Simulation summary

crystal & symmetry & method & result \\
\hline
TiS3 & P21/m & r2SCAN+rVV10 & exfoliation energy (E_exf) 22.7 meV/Å^2 \\
Mg5MnSb4 & P3m1 & r2SCAN+rVV10 & average on-site force constant of Mg 59 N/m; average on-site force constant of Mn 70 N/m; average on-site force constant of Sb 95 N/m \\